At the r²SCAN+rVV10 level, monoclinic Y2NBr2Cl (space group C2/m) (calculated at 300 K) shows a cubic-to-harmonic force ratio in percent at classical thermal displacements of 16, a % of heat-carrying phonon scattering from 4ph processes of 5 and a percentage of κ_lat carried by phonon coherences of 4.
At the r²SCAN+U level, thallium jarosite (TlFe3(SO4)2(OH)6) (calculated at 300 K) shows a cubic-to-harmonic force ratio in percent at classical thermal displacements of 16, a % of heat-carrying phonon scattering from 4ph processes of 19 and a percentage of κ_lat carried by phonon coherences of 27.
According to r2SCAN, tetragonal TaBO4 (space group I41/amd) (calculated at 600 K) has a cubic-to-harmonic force ratio in percent at classical thermal displacements of 14, a % of heat-carrying phonon scattering from 4ph processes of 5 and a percentage of κ_lat carried by phonon coherences of 4.
According to r2SCAN, tetragonal Sr3GeO5 (space group P4/ncc) (calculated at 600 K) has a cubic-to-harmonic force ratio in percent at classical thermal displacements of 23, a % of heat-carrying phonon scattering from 4ph processes of 24 and a percentage of κ_lat carried by phonon coherences of 48.